We ran LDA on ordered Ga0.5Al0.5P0.75As0.25 (P3m1) and found that its theoretical minimum direct band gap is 1.333 eV.